First-principles data

With r2SCAN shifted to the HSE06 gap, we obtain for MnIn2Zr2S6 in C2/m a calculated onset above band gap of 0.80 eV, an onset of direct absorption at 10 per μm of 2.13 eV, a direct absorption at 589 nm of 9.4 per μm and an efficiency of an ideal solar cell 0.5 μm thick by direct absorption of 12.5 %.

Calculations on RbSm2Ag3Se5 in Cmcm with r2SCAN+rVV10 shifted to the HSE06 gap (remark: 4f levels left out) yield a calculated onset above band gap of 0.24 eV, an onset of direct absorption at 10 per μm of 2.84 eV, a direct absorption at 589 nm of 0.64 per μm and an efficiency of an ideal solar cell 0.5 μm thick by direct absorption of 18.2 %.

Calculations on LaU2O7 in P21/m with r2SCAN+U shifted to the HSE06 gap yield a calculated onset above band gap of 0.29 eV, an onset of direct absorption at 10 per μm of 2.49 eV, a direct absorption at 589 nm of 0.00 per μm and an efficiency of an ideal solar cell 0.5 μm thick by direct absorption of 13.8 %.

Calculations on BaRhSbO6 in P312 with r2SCAN shifted to the HSE06 gap yield a calculated onset above band gap of 0.03 eV, an onset of direct absorption at 10 per μm of 1.74 eV and an efficiency of an ideal solar cell 0.5 μm thick by direct absorption of 27.7 %.

With r2SCAN shifted to the HSE06 gap, we obtain for Cs2MgMnH6 in P-3m1 a calculated onset above band gap of 0.56 eV, an onset of direct absorption at 10 per μm of 3.34 eV, a direct absorption at 589 nm of 0.00 per μm and an efficiency of an ideal solar cell 0.5 μm thick by direct absorption of 3.9 %.

Calculations on Co3V(PO4)4 in Pm with r2SCAN+U shifted to the HSE06 gap yield a calculated onset above band gap of 0.21 eV, an onset of direct absorption at 10 per μm of 1.66 eV, a direct absorption at 589 nm of 2.7 per μm and an efficiency of an ideal solar cell 0.5 μm thick by direct absorption of 23.9 %.

Calculations on CrGeWO6 in P42nm with r2SCAN+U shifted to the HSE06 gap yield a calculated onset above band gap of 0.22 eV, an onset of direct absorption at 10 per μm of 2.97 eV, a direct absorption at 589 nm of 0.00 per μm and an efficiency of an ideal solar cell 0.5 μm thick by direct absorption of 15.0 %.

Calculations on C10H6N2S2 in C2/c with r2SCAN+rVV10 shifted to the HSE06 gap yield a calculated onset above band gap of 0.68 eV, an onset of direct absorption at 10 per μm of 3.88 eV, a direct absorption at 589 nm of 0.00 per μm and an efficiency of an ideal solar cell 0.5 μm thick by direct absorption of 3.4 %.